glassy S50Sb7Te43 / r2SCAN+rVV10 (remark: a learned potential made the glass) / c_v (harmonic, 100 K): 0.216 J/(g K) / c_v (harmonic, 150 K): 0.254 J/(g K) / c_v (harmonic, 200 K): 0.275 J/(g K) / c_v (harmonic, 250 K): 0.287 J/(g K) / c_v (harmonic, 300 K): 0.294 J/(g K) / c_v (harmonic, 400 K): 0.302 J/(g K)